Calculated properties

orthorhombic Sr3Au [Cmcm], start: r²SCAN / G0W0 from r2SCAN / inelastic lifetime τ of 2 eV electrons in the G0W0 approximation: 2.57 fs / inelastic mean free path (IMFP) of 2 eV electrons from G₀W₀: 0.7 nm / inelastic lifetime τ of 2 eV holes in the G0W0 approximation: 1.8 fs / inelastic mean free path (IMFP) of 2 eV holes from G₀W₀: 0.6 nm / inelastic mean free path (IMFP) of 5 eV electrons from G₀W₀: 0.2 nm